{"compound": "Ta7Fe6", "space_group": "R-3m", "method": "PBE", "total magnetic moment [μB/formula unit]": 0.00}
{"compound": "K2TaSbO6", "space_group": "R3", "method": "r2SCAN", "total magnetic moment [μB/formula unit]": 0.00}
{"compound": "La2O2Te", "space_group": "I4/mmm", "method": "r2SCAN+rVV10", "total magnetic moment [μB/formula unit]": 0.00}
{"compound": "MoReS₃Se", "space_group": "P3m1, trigonal", "method": "vdW-DF-C09", "total magnetic moment [μB/formula unit]": 0.09}
{"compound": "Sr₂Ir₂O₇", "space_group": "Fd3̄m, cubic", "method": "r2SCAN", "total magnetic moment [μB/formula unit]": 1.02}
{"compound": "LaB₃", "space_group": "C2/c, monoclinic", "method": "revTPSS", "total magnetic moment [μB/formula unit]": 0.00}
{"compound": "strontium diazenide (SrN₂)", "space_group": "I4/mmm, tetragonal", "method": "r2SCAN", "total magnetic moment [μB/formula unit]": 0.00}
{"compound": "HfMoC₂", "space_group": "R3m, rhombohedral", "method": "r2SCAN", "total magnetic moment [μB/formula unit]": 0.00}